| crystal | symmetry | theory | result |
|---|---|---|---|
| Cs1 Ni1 O2 | I-42d, No. 122 | r2SCAN+U | unit cell volume 281.9 Å³; number of formula units Z 4 |
| Ag1 As1 O4 Sr1 | Cmcm, No. 63 | optB88-vdW | cell volume V (Z = 4) 438.4 Å³ |
| Ga1 In1 N2 | R3m, No. 160 | LDA | cell volume (hexagonal axes) 158.6 Å³; number of formula units Z 3; volume per atom 13.22 Å³ |
| Sn5PbS2Se2Te2 | Amm2 | HSE06 | conventional cell volume (Z = 2) 692.6 Å³ |
| CdZn7Se2Te6 | Pmm2 | PBEsol | unit cell volume 434.7 Å³; number of formula units Z 1 |
| Na2BaUF8 | P1 | r2SCAN+U | conventional cell volume (Z = 1) 191.3 Å³; volume per atom 15.94 Å³ |
| Cl3 Gd2 N1 | C2/c, No. 15 | PBE | unit cell volume (24 atoms) 551.3 Å³ |
| La3P2O | Immm | PBEsol | unit cell volume (Z = 2) 277.9 Å³; volume per atom 23.16 Å³ |